Computed values

Formula & Symmetry & Theory & Result \\
\hline
Na3Ag5F8 & R-3m & r²SCAN & mean atoms-in-molecules (AIM) basin volume for Na 7.8 Å³; mean atoms-in-molecules (AIM) basin volume for Ag 18.0 Å³; mean atoms-in-molecules (AIM) basin volume for F 13.5 Å³ \\
monoclinic La₄RhSn₂ & P2₁/m & r²SCAN & mean atoms-in-molecules (AIM) basin volume for La 27.7 Å³; mean atoms-in-molecules (AIM) basin volume for Rh 28.1 Å³; mean atoms-in-molecules (AIM) basin volume for Sn 43.4 Å³ \\
LiBa2PuO6 & Fm-3m & r2SCAN+U & mean atoms-in-molecules (AIM) basin volume for Li 3.2 Å³; mean atoms-in-molecules (AIM) basin volume for Ba 22.7 Å³; mean atoms-in-molecules (AIM) basin volume for Pu 12.4 Å³; mean atoms-in-molecules (AIM) basin volume for O 14.0 Å³ \\
NiSiSe3 & C2/m & r2SCAN+rVV10 & mean atoms-in-molecules (AIM) basin volume for Ni 14.1 Å³; mean atoms-in-molecules (AIM) basin volume for Si 8.6 Å³; mean atoms-in-molecules (AIM) basin volume for Se 30.3 Å³ \\